First-principles data

| Compound | Space group | Method | Remark | Result |
|---|---|---|---|---|
| Cd2Mg2SSe3 | P3m1, #156 | HSE06 | - | cell volume 214.1 Å³; number of formula units Z 1 |
| ReS4W | Cm, #8 | PBE+D3(BJ) | - | cell volume 206.3 Å³; number of atoms in the cell 12; volume per atom 17.19 Å³ |
| Al2Co8Mn4SiSn | C2/m, #12 | HSE06 | doubtful | cell volume 416.5 Å³; number of formula units Z 2 |
| HfTiIr2 | Imma | r2SCAN | - | cell volume 258.2 Å³; number of atoms in the cell 16 |